Simulation summary

Ag3InGa2O6 in C2/m
functional: RS-DDH
calculated band gap: 2.09 eV